DFT results

Ag3AsSe4 [Pmn21], As_Se, Wyckoff position 2a at (0, 0.81, 0.05), chemical potentials most favourable to the defect; r2SCAN+rVV10 with HSE06 band edges (remark: further charges may be stable); formation energy at the VBM for charge state 0 1.36 eV; formation energy at the VBM for charge state -1 1.73 eV
zinc-blende ZnS [F-43m], As on S's site, in the growth that favours it most; r2SCAN with HSE06 band edges; formation energy at the VBM for charge state +3 1.30 eV; formation energy at the VBM for charge state +2 0.90 eV; formation energy at the VBM for charge state +1 0.80 eV; formation energy at the VBM for charge state 0 1.27 eV; formation energy at the VBM for charge state -1 2.52 eV